First-principles data

PdAu2Sn2Sb2 [C2/m, #12] by PET-OMat-S (machine-learned potential) → cell volume 335.8 Å³, number of atoms in the cell 14
fcc platinum by r2SCAN meta-GGA → cell volume 61.16 Å³, number of atoms in the cell 4, volume per atom 15.29 Å³